Calculated properties

According to r2SCAN+rVV10, a-Si0.91Zr0.09O0.8N0.8 (remark: a learned potential made the glass) has a vibrational entropy at 300 K of 1.47 k_B per atom and a zero-point energy of 105 meV/atom.